Computed values

[r²SCAN] In2Al2N3Sb [C2]: ΔEf = -0.37 eV atom⁻¹
[r²SCAN+U] vanadium(IV) oxide [C2, monoclinic]: ΔEf = -2.46 eV atom⁻¹; vs experiment: VO2 (P21/c): formation enthalpy = -717.6 kJ/mol (298.15 K)